Simulation summary

When the (11-20) surface of IrRhCoNi (space group R3m) (6.6 Å film) is calculated with HSE06 hybrid DFT (remark: doubtful: it includes the strain energy of another functional's geometry), the surface energy is 2.0 J/m².
We ran r2SCAN meta-GGA on Sr3Al2O6 (10-14) (space group R-3c) and found that its surface energy is 1.2 J/m².
When Mn2FePdNi2 (110) (space group P4mm) (slab thickness = 3.9 Å) is calculated with r2SCAN+rVV10 (remark: doubtful: it includes the strain energy of another functional's geometry), the surface energy is 2.1 J/m².
We ran r2SCAN meta-GGA on ordered Ge0.125Si0.875 (100) (space group P-43m) and found that its surface energy is 1.6 J/m².
When TiRhPtIn (112) (space group I-4m2) (TiRhPtIn termination above TiRhPtIn) is calculated with r2SCAN meta-GGA, the surface energy is 1.4 J/m².
When Y3In5 (110) (space group Cmcm) (In termination above In and 2 Y) is calculated with r2SCAN meta-GGA, the surface energy is 1.0 J/m².
We ran DFT (PBEsol) on CuAuSn (110) (space group F-43m) (slab thickness = 10.7 Å) and found that its surface energy is 0.9 J/m².
We ran r2SCAN meta-GGA on Y2InGe2 (301) (space group P4/mbm) and found that its surface energy is 0.9 J/m².
When Ce2Ac2O7 (110) (space group Fd-3m) is calculated with r2SCAN+rVV10 (remark: may be polar), the surface energy is 1.3 J/m².
When ordered Mg0.5Cd0.5Te0.5S0.5 (11-20) (space group R3m) is calculated with r2SCAN+rVV10, the surface energy is 0.4 J/m².
We ran optB88-vdW on the (001) surface of BaAgI3 (space group C2/m) (20.3 Å film) (remark: doubtful: it includes the strain energy of another functional's geometry) and found that its surface energy is 0.3 J/m².
We ran r2SCAN meta-GGA on the (100) surface of Ag2HgGeTe2S2 (space group P1) (remark: perhaps lowered by a distortion) and found that its surface energy is 0.3 J/m².
We ran r2SCAN meta-GGA on LiAgZn4Al2O8 (210) (space group Pm) and found that its surface energy is 1.0 J/m².
When the (100) surface of HfPtPd2 (space group I4/mmm) (9.9 Å film) is calculated with HSE06 hybrid DFT (remark: doubtful: it includes the strain energy of another functional's geometry), the surface energy is 2.0 J/m².
We ran r2SCAN+rVV10 on SrSb2 (10-2) (space group P21/m) (Sb termination above SrSb) and found that its surface energy is 0.5 J/m².
When the (20-1) surface of Fe4AlGe (space group C2/m) is calculated with r2SCAN meta-GGA, the surface energy is 1.8 J/m².
When the (211) surface of B2 NiAl (space group Pm-3m) (no spin) is calculated with r2SCAN meta-GGA, the surface energy is 2.1 J/m².
We ran r2SCAN meta-GGA on MnNiAs (111) (space group F-43m) and found that its surface energy is 1.4 J/m².
When ZrNi5B2 (100) (space group Immm) (slab thickness = 8.4 Å) is calculated with DFT (PBEsol), the surface energy is 2.7 J/m².
We ran r2SCAN meta-GGA on Th2Ge (110) (space group I4/mcm) and found that its surface energy is 1.4 J/m².
When TiNbMn4Sb2 (113) (space group P4/mmm) is calculated with r2SCAN meta-GGA, the surface energy is 1.0 J/m².
We ran r2SCAN+U+rVV10 on CrBr3 (21-30) (space group P63/mcm) and found that its surface energy is 0.1 J/m².
We ran r2SCAN meta-GGA on FeCo5Al6 (100) (space group Cmmm) (FeCo5Al6 termination above FeCo5Al6) and found that its surface energy is 2.4 J/m².
When Sr7PdGa16Te16Se16 (100) (space group P2) is calculated with r2SCAN meta-GGA, the surface energy is 0.3 J/m².
We ran r2SCAN meta-GGA on Hf2SnP (10-10) (space group P63/mmc) and found that its surface energy is 1.1 J/m².
When W2RuPt (100) (space group I4/mmm) (slab thickness = 3.9 Å) is calculated with DFT-LDA (remark: doubtful: it includes the strain energy of another functional's geometry), the surface energy is 3.6 J/m².
When BiGaAl2O6 (110) (space group C2/c) (O termination above Bi) is calculated with r2SCAN meta-GGA, the surface energy is 0.7 J/m².
When LiGaSiSe4 (001) (space group Pc) is calculated with r2SCAN meta-GGA, the surface energy is 0.5 J/m².
We ran MACE-MPA-0 (machine-learned potential) on HfCuZn (11-20) (space group P-6m2) (slab thickness = 8.6 Å) and found that its surface energy is 1.5 J/m².
When In2GeS (112) (space group P-4m2) is calculated with r2SCAN+rVV10, the surface energy is 0.6 J/m².
We ran r2SCAN meta-GGA on Cs16CaHg7I8Br24 (100) (space group Cm) and found that its surface energy is 0.1 J/m².
When the (110) surface of FeF3 (space group Pm-3m) (ending in half a plane of FeF over 2 F) is calculated with r2SCAN+U, the surface energy is 0.5 J/m².